Simulation summary

Compound	Space group	Method	Width of the clear window above the lowest plasmon [eV]	Width of the hyperbolic range of photon energy [eV]	Chroma C*	Lightness L*	Redness a*	Yellowness b*
SnBa₄Sb	I4₁/amd, No. 141	r2SCAN meta-GGA	0.35	0.00	6	65	3	-5